Computed values

[MGGAC] triclinic Sr₃Zn₈Ga₃ in P-1, neutral vacant Sr site (Va(Sr)) (next to 4 Ga and 12 Zn), 28 atoms per supercell: density of states within about 0.4 eV of the Fermi level = 0.340 states/eV per atom
[GGA-PBEsol] cubic YCr₄Cu₃O₁₂ in Im-3: density of states within about 0.4 eV of the Fermi level = 0.439 states/eV per atom, spin polarisation near the Fermi level = 66.28 %, largest spin moment on one atom = 1.733 μB
[GAM] trigonal BaLaP₂O₈ in P-3m1: density of states within about 0.4 eV of the Fermi level = 0.860 states/eV per atom
[r2SCAN+rVV10] tetragonal TaNb₆VSe₄ in I4mm: density of states within about 0.4 eV of the Fermi level = 0.553 states/eV per atom
[r²SCAN] Sc2VRh5B2 in P4/mbm, Nb substituting for V, 1 in 4: density of states within about 0.4 eV of the Fermi level = 0.364 states/eV per atom, spin polarisation near the Fermi level = 29.93 %, net spin moment of the cell = 5.553 μB, largest spin moment on one atom = 1.718 μB
[GGA-PBEsol] CaPtSiGe2 in I4mm, Sc substituting for Ca, 1 in 5: density of states within about 0.4 eV of the Fermi level = 0.313 states/eV per atom
[r²SCAN] cubic Ti₃Sb, Ga at the Sb position (Ga(Sb)), doped with 12.5% gallium: density of states within about 0.4 eV of the Fermi level = 1.388 states/eV per atom
[r²SCAN] blue gold (AuIn₂) (remark: doubtful): density of states within about 0.4 eV of the Fermi level = 0.299 states/eV per atom
[DFT-LDA] cubic ScTaRuIr in F-43m, neutral vacant Sc site (Va(Sc)), 32 atoms per supercell: density of states within about 0.4 eV of the Fermi level = 0.774 states/eV per atom
[DFT-LDA] tetragonal CaRhSi in P4/nmm, Ni at the Si position (Ni(Si)), 1/8 substitution: density of states within about 0.4 eV of the Fermi level = 0.503 states/eV per atom
[DFT-LDA] tetragonal Rb₂In₂PbSn in P4mm (remark: doubtful): density of states within about 0.4 eV of the Fermi level = 0.312 states/eV per atom
[rev-vdW-DF2] trigonal TiPtSe₄ in P-3m1: density of states within about 0.4 eV of the Fermi level = 0.369 states/eV per atom
[r²SCAN] trigonal IrRhNiAl₃ in P3m1: density of states within about 0.4 eV of the Fermi level = 0.479 states/eV per atom
[WC] CaLaTeSe in P4/mmm, 1 + 1 superlattice: density of states within about 0.4 eV of the Fermi level = 0.389 states/eV per atom
[r2SCAN+SOC] InGaAl2Sb4 in P-42m, neutral Sb interstitial, 32-atom cell: density of states within about 0.4 eV of the Fermi level = 0.383 states/eV per atom
[r²SCAN] NbAuAl2 in P4/mmm: density of states within about 0.4 eV of the Fermi level = 0.329 states/eV per atom
[r²SCAN] tetragonal CaYSeS in P4/mmm, 3/3 SL: density of states within about 0.4 eV of the Fermi level = 0.303 states/eV per atom
[HSEsol] triclinic Ni₁₀SeS₇ in P1: density of states within about 0.4 eV of the Fermi level = 0.346 states/eV per atom
[WC] tetragonal PdNi₂Zn₃ in P4/mmm: density of states within about 0.4 eV of the Fermi level = 0.371 states/eV per atom
[r²SCAN] cubic CrNi₇ in Fm-3m, neutral vacant Cr site (Va(Cr)), 32 atoms per supercell: density of states within about 0.4 eV of the Fermi level = 1.163 states/eV per atom, spin polarisation near the Fermi level = -38.13 %, net spin moment of the cell = 26.05 μB, largest spin moment on one atom = 2.662 μB
[GGA-PBEsol] La2CuZnSi2 in P-6m2: density of states within about 0.4 eV of the Fermi level = 0.684 states/eV per atom
[HSE] tetragonal CaPt₃P in I4mm, neutral P interstitial (Pᵢ), 25 atoms per supercell: density of states within about 0.4 eV of the Fermi level = 0.341 states/eV per atom
[GGA-PBEsol] Ti2Mo3Si3 in C2/c, Mn substituting for Ti, 1 in 8: density of states within about 0.4 eV of the Fermi level = 0.636 states/eV per atom, spin polarisation near the Fermi level = 0.35 %, net spin moment of the cell = 1.172 μB, largest spin moment on one atom = 1.585 μB
[GGA-PBEsol] tetragonal LaNiSb₂ in P4/nmm, neutral Sb interstitial (Sbᵢ), 32 atoms per supercell: density of states within about 0.4 eV of the Fermi level = 0.538 states/eV per atom